DFT results

| Formula | Symmetry | System | Method | Remark | Result |
|---|---|---|---|---|---|
| hexagonal gallium nitride | - | tungsten-on-gallium substitution (W_{Ga}) | DD-RSH-CAM | further charges may be stable | zero phonon line (electron capture at charge +3) 1.88 eV; relaxation energy (electron capture at charge +3) 0.61 eV; mean phonon energy (electron capture at charge +3) 94 meV; lower bound on the Huang Rhys factor (electron capture at charge +3) 6.5; classical barrier to nonradiative capture (electron capture at charge +3) 0.66 eV; emission peak if radiative (electron capture at charge +3) 1.27 eV |
| clinoenstatite (magnesium metasilicate) | - | phosphorus-on-silicon substitution (P_{Si}), Wyckoff position 4e at (0.05, 0.16, 0.82) | r2SCAN with HSE06 band edges | - | zero phonon line (hole capture at charge -1) 4.40 eV; relaxation energy (hole capture at charge -1) 1.93 eV; mean phonon energy (hole capture at charge -1) 66 meV; lower bound on the Huang Rhys factor (hole capture at charge -1) 29.1; classical barrier to nonradiative capture (hole capture at charge -1) 0.79 eV; emission peak if radiative (hole capture at charge -1) 2.47 eV |
| SrCaP2 | P-62m | Se on P's site, site 4h at 1/3 2/3 0.31 | r2SCAN+rVV10 with HSE06 band edges | - | zero phonon line (electron capture at charge 0) 0.67 eV; relaxation energy (electron capture at charge 0) 0.58 eV; mean phonon energy (electron capture at charge 0) 29 meV; lower bound on the Huang Rhys factor (electron capture at charge 0) 20.1; classical barrier to nonradiative capture (electron capture at charge 0) 0.00 eV |
| beta-magnesium pyrovanadate | - | molybdenum-on-vanadium substitution (Mo_{V}), lattice site 2i, frac. coords [0.46, 0.15, 0.36] | r2SCAN with HSE06 band edges | further charges may be stable | zero phonon line (hole capture at charge 0) 3.14 eV; relaxation energy (hole capture at charge 0) 0.63 eV; mean phonon energy (hole capture at charge 0) 84 meV; emission peak if radiative (hole capture at charge 0) 2.51 eV |
| monoclinic Li₂ZnSnSe₄ | Pc, monoclinic | antisite lithium on the zinc sublattice (Li_{Zn}) | r2SCAN with HSE06 band edges | - | zero phonon line (electron capture at charge 0) 2.04 eV; relaxation energy (electron capture at charge 0) 0.37 eV; mean phonon energy (electron capture at charge 0) 29 meV; lower bound on the Huang Rhys factor (electron capture at charge 0) 12.9; classical barrier to nonradiative capture (electron capture at charge 0) 1.86 eV; emission peak if radiative (electron capture at charge 0) 1.67 eV |
| orthorhombic Na₂CuH₃ | Cmce, orthorhombic | magnesium-on-copper substitution (Mg_{Cu}) | r2SCAN with HSE06 band edges | - | zero phonon line (hole capture at charge 0) 2.65 eV; relaxation energy (hole capture at charge 0) 0.93 eV; mean phonon energy (hole capture at charge 0) 104 meV; lower bound on the Huang Rhys factor (hole capture at charge 0) 8.9; classical barrier to nonradiative capture (hole capture at charge 0) 0.79 eV; emission peak if radiative (hole capture at charge 0) 1.72 eV |
| O1-nickel dioxide | P3̄m1, trigonal | copper interstitial defect (Cuᵢ) | r2SCAN+rVV10 with HSE06 band edges | further charges may be stable | zero phonon line (hole capture at charge +1) 1.30 eV; relaxation energy (hole capture at charge +1) 0.16 eV; emission peak if radiative (hole capture at charge +1) 1.14 eV; emission width at 300 K (hole capture at charge +1) 0.21 eV |
| anatase (titanium dioxide) | - | copper interstitial defect (Cuᵢ) | r2SCAN with HSE06 band edges | further charges may be stable | zero phonon line (electron capture at charge +3) 2.14 eV; relaxation energy (electron capture at charge +3) 0.88 eV; emission width at 300 K (electron capture at charge +3) 0.63 eV |
| orthorhombic RbNdMo₂O₈ | Pbcn, orthorhombic | native oxygen interstitial (Oᵢ) | r2SCAN with HSE06 band edges | - | zero phonon line (hole capture at charge -2) 2.82 eV; relaxation energy (hole capture at charge -2) 1.14 eV; mean phonon energy (hole capture at charge -2) 42 meV; lower bound on the Huang Rhys factor (hole capture at charge -2) 27.3; classical barrier to nonradiative capture (hole capture at charge -2) 0.62 eV; emission peak if radiative (hole capture at charge -2) 1.68 eV |
| rhombohedral CsPrS₂ | R3̄m, rhombohedral | phosphorus-on-sulfur substitution (P_{S}) | r2SCAN+rVV10 with HSE06 band edges | further charges may be stable | zero phonon line (electron capture at charge 0) 1.60 eV; relaxation energy (electron capture at charge 0) 0.54 eV; mean phonon energy (electron capture at charge 0) 23 meV; lower bound on the Huang Rhys factor (electron capture at charge 0) 23.6; classical barrier to nonradiative capture (electron capture at charge 0) 0.52 eV; emission peak if radiative (electron capture at charge 0) 1.06 eV |
| orthorhombic Sr₃CaO₄ | Cmmm, orthorhombic | nitrogen-on-oxygen substitution (N_{O}), 4h site at (0.26, 0, 0.5) | r2SCAN with HSE06 band edges | - | zero phonon line (hole capture at charge -1) 2.47 eV; relaxation energy (hole capture at charge -1) 0.89 eV; mean phonon energy (hole capture at charge -1) 44 meV; lower bound on the Huang Rhys factor (hole capture at charge -1) 20.2; classical barrier to nonradiative capture (hole capture at charge -1) 0.71 eV; emission peak if radiative (hole capture at charge -1) 1.58 eV |
| rhombohedral Pb₂ZrTiO₆ (PZT 50/50) | R3m, rhombohedral | tantalum-on-lead substitution (Ta_{Pb}), Wyckoff position 3a (0, 0, 0) | DD-RSH-CAM | further charges may be stable | zero phonon line (hole capture at charge +2) 2.82 eV; relaxation energy (hole capture at charge +2) 1.23 eV; mean phonon energy (hole capture at charge +2) 71 meV; classical barrier to nonradiative capture (hole capture at charge +2) 0.51 eV; emission peak if radiative (hole capture at charge +2) 1.59 eV; emission width at 300 K (hole capture at charge +2) 0.74 eV |
| MgSn2O5 | Cmcm | Fe on Sn's site | r2SCAN with HSE06 band edges | further charges may be stable | zero phonon line (hole capture at charge -1) 2.13 eV; relaxation energy (hole capture at charge -1) 0.84 eV; mean phonon energy (hole capture at charge -1) 60 meV; lower bound on the Huang Rhys factor (hole capture at charge -1) 13.9; classical barrier to nonradiative capture (hole capture at charge -1) 0.50 eV; emission peak if radiative (hole capture at charge -1) 1.29 eV |
| rhombohedral lanthanum gallate | R3̄c, rhombohedral | nickel-on-gallium substitution (Ni_{Ga}) | r2SCAN with HSE06 band edges | further charges may be stable | zero phonon line (electron capture at charge 0) 3.44 eV; relaxation energy (electron capture at charge 0) 1.02 eV; mean phonon energy (electron capture at charge 0) 72 meV; lower bound on the Huang Rhys factor (electron capture at charge 0) 14.1; emission peak if radiative (electron capture at charge 0) 2.42 eV |
| ZnAs2O4 | P21/c | Dy on Zn's site | r2SCAN+rVV10 with HSE06 band edges | - | zero phonon line (hole capture at charge 0) 3.48 eV; relaxation energy (hole capture at charge 0) 1.40 eV; mean phonon energy (hole capture at charge 0) 41 meV; classical barrier to nonradiative capture (hole capture at charge 0) 0.77 eV; emission peak if radiative (hole capture at charge 0) 2.08 eV; emission width at 300 K (hole capture at charge 0) 0.70 eV |
| cubic hafnium(IV) nitride | - | native hafnium interstitial (Hfᵢ) | r2SCAN with HSE06 band edges | further charges may be stable | zero phonon line (hole capture at charge +3) 1.20 eV; relaxation energy (hole capture at charge +3) 0.34 eV; mean phonon energy (hole capture at charge +3) 65 meV; classical barrier to nonradiative capture (hole capture at charge +3) 0.54 eV; emission peak if radiative (hole capture at charge +3) 0.86 eV; emission width at 300 K (hole capture at charge +3) 0.38 eV |
| cubic Mg₃ZnS₄ | P4̄3m, cubic | magnesium monovacancy (V_{Mg}) | r2SCAN with HSE06 band edges | further charges may be stable | zero phonon line (electron capture at charge -1) 1.83 eV; relaxation energy (electron capture at charge -1) 0.61 eV; mean phonon energy (electron capture at charge -1) 32 meV; lower bound on the Huang Rhys factor (electron capture at charge -1) 18.9; classical barrier to nonradiative capture (electron capture at charge -1) 0.61 eV; emission peak if radiative (electron capture at charge -1) 1.22 eV |
| α-Al2O3 | R-3c | W on Al's site | hybrid DFT (HSE06) | - | zero phonon line (hole capture at charge 0) 4.17 eV; relaxation energy (hole capture at charge 0) 1.07 eV; mean phonon energy (hole capture at charge 0) 96 meV; lower bound on the Huang Rhys factor (hole capture at charge 0) 11.2; classical barrier to nonradiative capture (hole capture at charge 0) 2.23 eV; emission peak if radiative (hole capture at charge 0) 3.10 eV |
| monoclinic Bi₇Ta₃O₁₈ | C2/m, monoclinic | oxygen monovacancy (V_{O}), Wyckoff 8j, x = 0.19, y = 0.2, z = 0.92 | r2SCAN with HSE06 band edges | further charges may be stable; The perfect crystal gains by a distortion that a defect or a carrier set off in another calculation, so it is probably unstable at 0 K, and these numbers are for the undistorted form | zero phonon line (hole capture at charge 0) 2.26 eV; relaxation energy (hole capture at charge 0) 0.99 eV; mean phonon energy (hole capture at charge 0) 37 meV; classical barrier to nonradiative capture (hole capture at charge 0) 0.41 eV; emission peak if radiative (hole capture at charge 0) 1.27 eV; emission width at 300 K (hole capture at charge 0) 0.57 eV |
| BaTi2O5 | Pnma | O vacancy, site 4c at 0.27 0.25 0.72 | r2SCAN with HSE06 band edges | further charges may be stable | zero phonon line (hole capture at charge +1) 3.72 eV; relaxation energy (hole capture at charge +1) 0.74 eV; mean phonon energy (hole capture at charge +1) 85 meV; lower bound on the Huang Rhys factor (hole capture at charge +1) 8.7; classical barrier to nonradiative capture (hole capture at charge +1) 3.02 eV; emission peak if radiative (hole capture at charge +1) 2.98 eV |
| R-niobium pentoxide | C2/m, monoclinic | carbon-on-oxygen substitution (C_{O}), Wyckoff position 2a (0, 0, 0) | r2SCAN with HSE06 band edges | - | zero phonon line (hole capture at charge 0) 2.51 eV; relaxation energy (hole capture at charge 0) 0.72 eV; mean phonon energy (hole capture at charge 0) 84 meV; lower bound on the Huang Rhys factor (hole capture at charge 0) 8.6; classical barrier to nonradiative capture (hole capture at charge 0) 1.11 eV; emission peak if radiative (hole capture at charge 0) 1.79 eV |
| rhombohedral Y₃ScO₆ | R3̄, rhombohedral | scandium monovacancy (V_{Sc}), Wyckoff position 3b at (0, 0, 0.5) | r2SCAN with HSE06 band edges | - | zero phonon line (electron capture at charge -2) 4.17 eV; relaxation energy (electron capture at charge -2) 1.09 eV; mean phonon energy (electron capture at charge -2) 50 meV; lower bound on the Huang Rhys factor (electron capture at charge -2) 21.9; classical barrier to nonradiative capture (electron capture at charge -2) 2.20 eV; emission peak if radiative (electron capture at charge -2) 3.09 eV |
| orthorhombic Cu₂MoO₄ | Fddd, orthorhombic | copper monovacancy (V_{Cu}) | r2SCAN with HSE06 band edges | further charges may be stable | zero phonon line (electron capture at charge 0) 1.94 eV; relaxation energy (electron capture at charge 0) 0.19 eV; mean phonon energy (electron capture at charge 0) 77 meV; classical barrier to nonradiative capture (electron capture at charge 0) 3.89 eV; emission peak if radiative (electron capture at charge 0) 1.74 eV; emission width at 300 K (electron capture at charge 0) 0.30 eV |
| spinel ZnGa2O4 | Fd-3m | O vacancy | r2SCAN with HSE06 band edges | further charges may be stable | zero phonon line (hole capture at charge 0) 3.01 eV; relaxation energy (hole capture at charge 0) 1.16 eV; mean phonon energy (hole capture at charge 0) 43 meV; lower bound on the Huang Rhys factor (hole capture at charge 0) 27.1; classical barrier to nonradiative capture (hole capture at charge 0) 0.73 eV; emission peak if radiative (hole capture at charge 0) 1.84 eV |
| orthorhombic ScVO₄ (scandium vanadate) | Cmcm, orthorhombic | oxygen monovacancy (v_{O}), 8f lattice site located at 0, 0.24, 0.04 | r2SCAN with HSE06 band edges | further charges may be stable | zero phonon line (electron capture at charge +2) 2.37 eV; classical barrier to nonradiative capture (electron capture at charge +2) 0.10 eV |
| orthorhombic MgSiP₂ (magnesium silicon phosphide) | Pna2₁, orthorhombic | antisite silicon on the magnesium sublattice (Si_{Mg}) | r2SCAN with HSE06 band edges | further charges may be stable | zero phonon line (hole capture at charge +1) 1.30 eV; relaxation energy (hole capture at charge +1) 0.29 eV; mean phonon energy (hole capture at charge +1) 35 meV; lower bound on the Huang Rhys factor (hole capture at charge +1) 8.4; classical barrier to nonradiative capture (hole capture at charge +1) 0.86 eV; emission peak if radiative (hole capture at charge +1) 1.00 eV |
| InAl4Sb5 | Imm2 | Si on Al's site, site 4d at 0 0.4 1.0 | r2SCAN+rVV10 with HSE06 band edges | - | zero phonon line (hole capture at charge 0) 1.29 eV; relaxation energy (hole capture at charge 0) 0.09 eV; emission peak if radiative (hole capture at charge 0) 1.20 eV; emission width at 300 K (hole capture at charge 0) 0.16 eV |
| orthorhombic RbCdCl₃ (rubidium cadmium chloride) | Pnma, orthorhombic | native chlorine interstitial (Clᵢ) | r2SCAN+rVV10 with HSE06 band edges | - | zero phonon line (electron capture at charge 0) 2.95 eV; relaxation energy (electron capture at charge 0) 1.22 eV; mean phonon energy (electron capture at charge 0) 26 meV; lower bound on the Huang Rhys factor (electron capture at charge 0) 46.2; classical barrier to nonradiative capture (electron capture at charge 0) 0.62 eV; emission peak if radiative (electron capture at charge 0) 1.73 eV |
| SrZr6O2F22 | P63mc | Cl on O's site, site 2b at 1/3 2/3 0.35 | r2SCAN with HSE06 band edges | The perfect crystal gains by a distortion that a defect or a carrier set off in another calculation, so it is probably unstable at 0 K, and these numbers are for the undistorted form | zero phonon line (hole capture at charge 0) 5.49 eV; relaxation energy (hole capture at charge 0) 1.49 eV; mean phonon energy (hole capture at charge 0) 55 meV; lower bound on the Huang Rhys factor (hole capture at charge 0) 26.9; classical barrier to nonradiative capture (hole capture at charge 0) 2.69 eV; emission peak if radiative (hole capture at charge 0) 4.00 eV |
| hexagonal Dy₃CuGeSe₇ | P6₃, hexagonal | antimony-on-germanium substitution (Sb_{Ge}) | r2SCAN with HSE06 band edges | - | zero phonon line (hole capture at charge 0) 1.14 eV; relaxation energy (hole capture at charge 0) 0.30 eV; mean phonon energy (hole capture at charge 0) 18 meV; lower bound on the Huang Rhys factor (hole capture at charge 0) 16.7; classical barrier to nonradiative capture (hole capture at charge 0) 0.59 eV; emission peak if radiative (hole capture at charge 0) 0.84 eV |
| tetragonal SiSe₂ (silicon diselenide) | I4/mcm, tetragonal | arsenic-on-silicon substitution (As_{Si}) | r2SCAN+rVV10 with HSE06 band edges | - | zero phonon line (hole capture at charge -1) 1.38 eV; relaxation energy (hole capture at charge -1) 0.46 eV; mean phonon energy (hole capture at charge -1) 22 meV; classical barrier to nonradiative capture (hole capture at charge -1) 0.47 eV; emission peak if radiative (hole capture at charge -1) 0.92 eV; emission width at 300 K (hole capture at charge -1) 0.37 eV |
| tetragonal HgCd₃Te₄ | I4̄2m, tetragonal | mercury monovacancy (V_{Hg}) | r2SCAN+rVV10 with HSE06 band edges | - | zero phonon line (electron capture at charge -1) 0.71 eV; relaxation energy (electron capture at charge -1) 0.35 eV; mean phonon energy (electron capture at charge -1) 9 meV; lower bound on the Huang Rhys factor (electron capture at charge -1) 37.0; classical barrier to nonradiative capture (electron capture at charge -1) 0.09 eV; emission peak if radiative (electron capture at charge -1) 0.36 eV |